DFT results

With optPBE-vdW, we obtain for trigonal Cd2OS in No. 156 a unit-cell volume of 85.89 Å³, a number of formula units Z of 1 and a volume per atom of 21.47 Å³.

Calculations on Ti3Cu2 in I4/mmm with PBEsol yield a unit-cell volume (Z = 2) of 143.7 Å³.